First-principles data

Y₂IrAgAl₄ in Amm2 | r²SCAN | G-modulus 57.2 GPa | elastic modulus 143 GPa | Poisson coefficient 0.25 | density 6.31 g/cm^3 | bulk modulus B 92.3 GPa | universal anisotropy index (5G_V/GR + KV/KR − 6) 0.60
Mg₂CuSi₂ in C2/m | r²SCAN | Im ε_inter at ħω = 0.5 eV 19 | Im ε_inter at ħω = 0.75 eV 14 | Im ε_inter at ħω = 1 eV 14 | Im ε_inter at ħω = 1.25 eV 16 | Im ε_inter at ħω = 1.5 eV 19 | Im ε_inter at ħω = 2 eV 19
La₂SSe₂ in Immm | GGA-PBEsol | calculated direct band gap 1.465 eV
ordered MoTe₁.₅S₀.₅ in P-6m2 | r²SCAN+rVV10 | volume per atom 23.5 Å^3/atom
Ba₂CaLaSb₂ in P-4m2, on the lattice of Ba2CaScSb2 | HSE | calculated electronic band gap 0.00 eV
P-6m2 MoC(11-20) on Fm-3m Cu(111), fit 3 | r²SCAN+rVV10 | work of interfacial separation 3.29 J m-2 | shortest film–substrate distance 1.97 angstrom | junction contact potential -0.710 eV
CaNbB4 in P6/mmm | r²SCAN | G-modulus 191 GPa | elastic modulus 430 GPa | Poisson coefficient 0.13 | density 4.67 g/cm^3 | bulk modulus B 191 GPa | universal anisotropy index (5G_V/GR + KV/KR − 6) 0.14
C₇H₆ClN₅Zn in Cc | r²SCAN+rVV10 | principal component of the electric field gradient at the zinc site -1.24 ×10²¹ V/m² | EFG asymmetry parameter η at the Zn site 0.26 | magnitude of CQ(Zn) 3.65 MHz | highest pure quadrupole resonance frequency of zinc 1.08 MHz | principal component of the electric field gradient at the chlorine site 11.9 ×10²¹ V/m² | EFG asymmetry parameter η at the Cl site 0.13